Compound; Symmetry; Method; Electronic heat capacity coefficient γ [mJ/(mol K²)]
GaCuNb4; I422; PBEsol+DMFT; 12.648